DFT results

formula & symmetry & method & result \\
\hline
half-Heusler ZrRhBi & - & PET-OMat-S+D3(BJ) (machine-learned potential) & cell volume 259.2 Å³; number of atoms in the cell 12; volume per atom 21.60 Å³ \\
CsCuMoSe₄ & I4̄, No. 82 & HSEsol & cell volume (Z = 2) 397.2 Å³ \\
GeNb₃C₃Sn & Pmm2, No. 25 & r²SCAN+rVV10 & cell volume (8 atoms) 134.3 Å³ \\
Mg₂MnF₆ & P4₂/mnm, No. 136 & r²SCAN+U & cell volume 209.0 Å³; number of formula units Z 2 \\
Pt4Te7S & P3m1 & r²SCAN+D3(BJ) & cell volume (12 atoms) 289.1 Å³ \\
Mg3HgZn4Te8 & P3m1 & SevenNet-l3i5 (machine-learned potential) & cell volume 518.9 Å³; number of formula units Z 1; volume per atom 32.43 Å³ \\
AcBC₂N₂ & P1̄, No. 2 & DFT (r2SCAN) & cell volume 188.2 Å³; number of atoms in the cell 12 \\
Lu₂ZrO₅ & Cmc2₁, No. 36 & r²SCAN0 & cell volume (Z = 4) 474.2 Å³ \\
CsCu3S2 & P-3m1 & PBEsol+D3(BJ) & cell volume (Z = 1) 144.9 Å³; volume per atom 24.15 Å³ \\
CoNi & P63/mmc & DFT-PBEsol & cell volume 41.50 Å³; number of atoms in the cell 4 \\
Mo₄Pd₄AgAu₃ & C2, No. 5 & PET-OMat-S (machine-learned potential) & cell volume (24 atoms) 380.6 Å³; volume per atom 15.86 Å³ \\
YAgSe2 & P-421m & hybrid DFT (HSE06) & cell volume (8 atoms) 196.5 Å³ \\
Bi2Br4ICl & Cm & vdW-DF3-opt1 & cell volume (16 atoms) 566.5 Å³ \\
Rb₂ScSe₂F & P3̄m1, No. 164 & r²SCAN+rVV10 & cell volume 304.3 Å³; number of formula units Z 2 \\
ZrGeTe & P4/nmm, No. 129 & PET-OMat-S (machine-learned potential) & cell volume (6 atoms) 131.7 Å³ \\
Hf₂O₂SeS & P2₁, No. 4 & DFT (r2SCAN) & cell volume (Z = 2) 189.6 Å³ \\
CoGaTaS5 & P63mc & r²SCAN+rVV10 & cell volume (Z = 2) 287.7 Å³ \\
MnNiSeTe & P3m1, No. 156 & DFT-PBE & cell volume (4 atoms) 75.37 Å³ \\
AgVTiO4 & Cmcm & PBE+U & cell volume (Z = 4) 342.7 Å³ \\
ZrV₂O₅ & P2₁/c, No. 14 & r²SCAN+U+rVV10 & cell volume (Z = 8) 685.4 Å³ \\
Nb2Mo3 & R-3m & PET-OMAD-S (machine-learned potential) & cell volume (hexagonal axes, 15 atoms) 241.8 Å³ \\
Ti2FeCoSi & P1 & DFT (r2SCAN) & cell volume (55 atoms) 717.2 Å³; volume per atom 13.04 Å³ \\
Sr₂TiSnO₆ & Fm3̄m, No. 225 & SCAN & cell volume 506.8 Å³; number of formula units Z 4 \\
TiAg₂ & P3̄m1, No. 164 & optB86b-vdW & cell volume (3 atoms) 50.85 Å³; volume per atom 16.95 Å³ \\
LaCuO₃ & R3̄c, No. 167 & DFT-PBEsol & cell volume (hexagonal axes) 339.0 Å³; number of atoms in the cell 30 \\
ordered Ga₀.₅Al₁.₅O₃ & R3, No. 146 & DFT-PBE & cell volume (hexagonal axes, 30 atoms) 271.5 Å³; volume per atom 9.049 Å³ \\
Ba₂Ag₂PAs & Amm2, No. 38 & HISS & cell volume 323.3 Å³; number of atoms in the cell 12; volume per atom 26.94 Å³ \\
PbCaTi₂O₆ & I4̄2m, No. 121 & DFT (r2SCAN) & cell volume (Z = 2) 235.2 Å³ \\
ZrNb₃Fe & R3m, No. 160 & DFT (r2SCAN) & cell volume (hexagonal axes, Z = 3) 254.4 Å³ \\
Ag₂Sn & Pnma, No. 62 & DFT (r2SCAN) & cell volume 237.6 Å³; number of atoms in the cell 12 \\
HfZrTi₂O₈ & Cmm2, No. 35 & SevenNet-0 (machine-learned potential) & cell volume 284.4 Å³; number of atoms in the cell 24; volume per atom 11.85 Å³ \\
MgLa₂VO₆ & R3̄, No. 148 & DFT (r2SCAN) & cell volume (hexagonal axes) 356.7 Å³; number of formula units Z 3 \\